Simulation summary

## hexagonal CuSn₆TeSe in No. 174
DFT-r2SCAN results
ΔH_f: 0.15 eV per atom

## Dy3Ni6Al2 in Im-3m
DFT-r2SCAN results
ΔH_f: -0.56 eV per atom

## rhombohedral Pb₃MgS₄ in No. 166
SevenNet-l3i5 (machine-learned potential) results
ΔH_f: -0.72 eV per atom

## Rb3AsS4 in I-43m
r²SCAN+rVV10 results
ΔH_f: -1.02 eV per atom

## monoclinic Al₄Ni₃O₉ in No. 12
DFT-r2SCAN results
ΔH_f: -2.48 eV per atom

## monoclinic Ta₅S₈ in No. 12
DFT-r2SCAN results
ΔH_f: -1.14 eV per atom

## orthorhombic TlRh₃Ba₃ in No. 63
DFT-r2SCAN results
ΔH_f: -0.29 eV per atom

## rhombohedral PbK₂Se₂O₈ in No. 166
rVV10 results
remark: doubtful: it includes the strain energy of another functional's geometry
ΔH_f: -1.31 eV per atom